DFT results

Within r²SCAN, tetragonal Ba2O5Ru (P4/mmm, tetragonal) is found to have a mean Bader charge on barium atoms of 1.63 e, a mean Bader charge on ruthenium atoms of 2.23 e and a mean Bader charge on oxygen atoms of -1.10 e.
Within r2SCAN+rVV10, K2SiSe3 (C2/m) is found to have a mean Bader charge on potassium atoms of 0.83 e, a mean Bader charge on silicon atoms of 2.24 e and a mean Bader charge on selenium atoms of -1.30 e.
YCo3Zn2 (P6/mmm) was studied in r²SCAN, where its mean Bader charge on yttrium atoms equals 1.69 e, its mean Bader charge on cobalt atoms equals -0.38 e and its mean Bader charge on zinc atoms equals -0.28 e.
Within r²SCAN, orthorhombic In2Mg3Sn (Cmmm, orthorhombic) is found to have a mean Bader charge on magnesium atoms of 1.44 e, a mean Bader charge on indium atoms of -1.28 e and a mean Bader charge on tin atoms of -1.76 e.
monoclinic AgBiS2 (C2/c, monoclinic) was studied in r²SCAN, where its mean Bader charge on silver atoms equals 0.45 e, its mean Bader charge on bismuth atoms equals 1.27 e and its mean Bader charge on sulfur atoms equals -0.86 e.
Mg8Pd2Ga (Cm) was studied in r²SCAN, where its mean Bader charge on magnesium atoms equals 1.42 e, its mean Bader charge on palladium atoms equals -4.01 e and its mean Bader charge on gallium atoms equals -3.31 e.
Within r2SCAN+rVV10, orthorhombic BiClS (Pnma, orthorhombic) is found to have a mean Bader charge on bismuth atoms of 1.50 e, a mean Bader charge on sulfur atoms of -0.86 e and a mean Bader charge on chlorine atoms of -0.65 e.
Within r²SCAN, tetragonal Ag4Mg5Ni (P4/mmm, tetragonal) is found to have a mean Bader charge on magnesium atoms of 1.55 e, a mean Bader charge on nickel atoms of -1.76 e and a mean Bader charge on silver atoms of -1.50 e.
Within r²SCAN, Zr2Mo3Co (R-3m) is found to have a mean Bader charge on zirconium atoms of 1.41 e, a mean Bader charge on molybdenum atoms of -0.65 e and a mean Bader charge on cobalt atoms of -0.86 e.
Within r²SCAN, orthorhombic MoSnV4 (Cmmm, orthorhombic) is found to have a mean Bader charge on vanadium atoms of 0.36 e, a mean Bader charge on molybdenum atoms of -0.64 e and a mean Bader charge on tin atoms of -0.81 e.
KNaPdH4 (I-4m2) was studied in r²SCAN, where its mean Bader charge on potassium atoms equals 0.80 e, its mean Bader charge on sodium atoms equals 0.87 e, its mean Bader charge on palladium atoms equals -0.11 e and its mean Bader charge on hydrogen atoms equals -0.39 e.
monoclinic AuCd2Na3O6 (C2/m, monoclinic) was studied in r²SCAN, where its mean Bader charge on sodium atoms equals 0.87 e, its mean Bader charge on cadmium atoms equals 1.24 e, its mean Bader charge on gold atoms equals 1.62 e and its mean Bader charge on oxygen atoms equals -1.12 e.
Within r2SCAN+rVV10, trigonal C8H5F3N2 (P32, trigonal) is found to have a mean Bader charge on carbon atoms of 0.35 e, a mean Bader charge on hydrogen atoms of 0.16 e, a mean Bader charge on nitrogen atoms of -0.80 e and a mean Bader charge on fluorine atoms of -0.67 e.
orthorhombic C8H6BrNS (P212121, orthorhombic) was studied in r2SCAN+rVV10, where its mean Bader charge on carbon atoms equals 0.07 e, its mean Bader charge on hydrogen atoms equals 0.09 e, its mean Bader charge on nitrogen atoms equals -1.31 e, its mean Bader charge on sulfur atoms equals 0.27 e and its mean Bader charge on bromine atoms equals -0.06 e.
Within r²SCAN, orthorhombic GeRuZr (Ima2, orthorhombic) is found to have a mean Bader charge on zirconium atoms of 1.62 e, a mean Bader charge on ruthenium atoms of -0.80 e and a mean Bader charge on germanium atoms of -0.82 e.
Within r²SCAN, La2Pd2SiAs (P-6m2) is found to have a mean Bader charge on lanthanum atoms of 1.64 e, a mean Bader charge on palladium atoms of -0.86 e, a mean Bader charge on silicon atoms of -0.64 e and a mean Bader charge on arsenic atoms of -0.93 e.